Calculations on SrCaAs2 [P-62m] with r2SCAN+rVV10 yield a unit cell volume of 340.2 Å³, a number of formula units Z of 3 and a volume per atom of 28.35 Å³.
Calculations on H3OI [R3m] with SCAN+rVV10 (remark: doubtful: it relaxed to a cell whose proportions differ from the given one's by over 8%) yield a unit-cell volume (hexagonal axes) of 235.1 Å³, a number of atoms in the cell of 15 and a volume per atom of 15.67 Å³.
With PBEsol, we obtain for Li4Au2GaP [Cm] a conventional cell volume (16 atoms) of 225.5 Å³.
With r²SCAN, we obtain for OsP4 [C222_1] a cell volume V (20 atoms) of 312.6 Å³.
Calculations on Ag2HgSiOTe3 [Cm] with r²SCAN yield a cell volume (Z = 2) of 453.3 Å³ and a volume per atom of 28.33 Å³.
With r²SCAN, we obtain for Cu2CdSnTe4 [Fmm2] a unit cell volume (32 atoms) of 968.3 Å³ and a volume per atom of 30.26 Å³.
Calculations on Pd15GaBi4 [P4/mmm] with r²SCAN yield a unit cell volume of 334.4 Å³ and a number of atoms in the cell of 20.
With r²SCAN, we obtain for Ti4Mn3Fe [P4/mmm] a cell volume of 108.4 Å³, a number of formula units Z of 1 and a volume per atom of 13.55 Å³.
With MACE-MPA-0 (machine-learned potential), we obtain for HfZrCo2B6 [C2/m] a unit-cell volume (40 atoms) of 369.1 Å³.
With PBEsol, we obtain for TiNb3Co8Al4 [Pm-3m] a cell volume of 201.2 Å³, a number of formula units Z of 1 and a volume per atom of 12.58 Å³.
With r2SCAN+rVV10, we obtain for RbAlMo2O8 [P-3m1] a unit cell volume of 194.5 Å³ and a number of formula units Z of 1.
With r²SCAN, we obtain for NaBa2AgO4 [P4/mmm] a cell volume of 133.9 Å³ and a number of atoms in the cell of 8.
With PBE, we obtain for Hg3SeTe2 [C222] a cell volume V of 371.2 Å³, a number of atoms in the cell of 12 and a volume per atom of 30.93 Å³.
With WC, we obtain for Cu4Ge [I4/m] a unit cell volume (10 atoms) of 121.2 Å³.
Calculations on ZrRh2 [Fd-3m] with MACE-MPA-0 (machine-learned potential) yield a volume of the unit cell of 401.3 Å³ and a number of formula units Z of 8.
Calculations on TiPtSiGe [Pmn2_1] with r²SCAN yield a conventional cell volume (8 atoms) of 127.4 Å³.
Calculations on Sn4GeSi3 [Pmm2] with PBEsol yield a unit cell volume of 217.7 Å³ and a number of formula units Z of 1.
Calculations on RbScS2 [R-3m] with LDA yield a conventional cell volume (hexagonal axes, Z = 3) of 272.1 Å³ and a volume per atom of 22.68 Å³.
Calculations on RhPoBr [C2/m] with BEEF-vdW yield a cell volume V (12 atoms) of 341.5 Å³.
Calculations on Ru4N [Pm-3m] with PET-OMat-S (machine-learned potential) yield a conventional cell volume (Z = 1) of 63.55 Å³ and a volume per atom of 12.71 Å³.
With HSEsol, we obtain for Be2ZnCdS4 [Pc] a cell volume V of 280.3 Å³ and a number of formula units Z of 2.
With optB88-vdW, we obtain for Ru a volume of the conventional unit cell (2 atoms) of 27.47 Å³.
Calculations on CAsF5N2OSe2 [P2_1/c] with r2SCAN+D3(BJ) yield a cell volume V of 711.0 Å³ and a number of atoms in the cell of 48.
With MS2, we obtain for SrMg2H6 [P4/mmm] a cell volume of 113.9 Å³ and a number of atoms in the cell of 9.
With SevenNet-l3i5 (machine-learned potential), we obtain for Pd2In3 [P-3m1] a conventional cell volume (Z = 1) of 104.1 Å³ and a volume per atom of 20.81 Å³.
Calculations on Nb2PdTe6 [C2/m] with r2SCAN+rVV10 yield a cell volume (Z = 2) of 477.2 Å³.
With r²SCAN, we obtain for Mg2Ga2O5 [C2/m] a volume of the unit cell of 1436 Å³ and a number of atoms in the cell of 144.
Calculations on BaHN [I4mm] with PET-OMAD-S (machine-learned potential) yield a volume of the unit cell (Z = 2) of 102.1 Å³.
With PBE, we obtain for Al3InP2Sb2 [Cm] a cell volume of 424.6 Å³ and a number of formula units Z of 2.
With r²SCAN, we obtain for Zr7P4O8 [P-1] a conventional cell volume (Z = 1) of 306.9 Å³.
Calculations on La2Zn17 [R-3m] with r²SCAN yield a conventional cell volume (hexagonal axes) of 929.7 Å³ and a number of formula units Z of 3.
Calculations on wurtzite AlAs [P63mc] with PBE yield a unit cell volume (Z = 2) of 94.34 Å³ and a volume per atom of 23.59 Å³.